First-principles data

MoNb4Te4 (#87) by r²SCAN -> unit cell volume (Z = 2) 429.3 Å³
RhIrSrO6 (#149) by r2SCAN-L -> unit cell volume 125.8 Å³, number of atoms in the cell 9
Zr2HfYN4 (#65) by r²SCAN -> cell volume V (Z = 2) 199.2 Å³, volume per atom 12.45 Å³
SnTa6Te (#63) by r²SCAN -> volume of the unit cell 679.7 Å³, number of atoms in the cell 32